Simulation summary

| formula | space group | case | method | phonon frequency below which 50% of the heat is carried for a grain size of 100 nm [1/cm] | phonon frequency below which 90% of the heat is carried for a grain size of 100 nm [1/cm] |
|---|---|---|---|---|---|
| Zn2MgTeO6 | C2/c, No. 15 | calculated at 300 K | r²SCAN | 73 | 195 |
| Ca2BaSe3 | P-3m1, No. 164 | calculated at 300 K | r2SCAN+rVV10 | 76 | 128 |
| RhInBa3O6 | R-3c, No. 167 | calculated at 600 K | r²SCAN | 72 | 203 |
| YScSi2O7 | C2 | at 600 K | r²SCAN | 94 | 443 |
| NbIrBa2O6 | Fm-3m, No. 225 | calculated at 300 K | r²SCAN | 89 | 313 |
| Cu3AsSe2S2 | Fmm2 | at 300 K | r²SCAN | 46 | 97 |
| Zr2TeS3 | C2/m | at 300 K | r2SCAN+rVV10 | 55 | 127 |
| Sn2Mg2AsP3 | C2, No. 5 | calculated at 300 K | r2SCAN+rVV10 | 58 | 152 |